DFT results

413 MAX phase AlTi$_{4}$N$_{3}$ | r2SCANh | conventional cell volume 178.4 Å³ | number of atoms in the cell 16
Ba2 Co1 O6 Ta1 (P4/mmm, no. 123) | DFT (PBE) | cell volume (Z = 1) 136.0 Å³
RhPd8 (I4/mmm) | r2SCAN meta-GGA | conventional cell volume 266.1 Å³ | number of atoms in the cell 18
Ba4Mg3Li (P4/mmm) | PET-OMAD-S (machine-learned potential) | unit cell volume 316.5 Å³ | number of atoms in the cell 8 | volume per atom 39.56 Å³
Mg2 Pd1 Pt1 Si4 Sr2 (C222, no. 21) | r2SCAN meta-GGA | unit-cell volume (Z = 2) 391.3 Å³
Fe1 O1 (Cmcm, no. 63) | r2SCAN+U | cell volume (Z = 4) 81.84 Å³
Sc4ZrPd5 (P4/mmm) | r2SCAN meta-GGA | volume of the unit cell (Z = 1) 180.0 Å³
Ca2 Ga1 N4 P1 (Pmn2$_{1}$, no. 31) | r2SCAN meta-GGA | unit cell volume (Z = 2) 210.2 Å³
Zn3Al2Te6 (P1) | r2SCAN+rVV10 | unit-cell volume (Z = 1) 325.6 Å³
Ba2 Mn1 O4 (I4/mmm, no. 139) | r2SCAN meta-GGA | unit-cell volume 204.0 Å³ | number of atoms in the cell 14 | volume per atom 14.57 Å³
Cu1 La1 S2 (P2$_{1}$/c, no. 14) | r2SCAN meta-GGA | unit-cell volume 332.0 Å³ | number of atoms in the cell 16
Cr1 Cs1 F6 Fe1 (Imma, no. 74) | PBE+U | unit cell volume 600.5 Å³ | number of formula units Z 4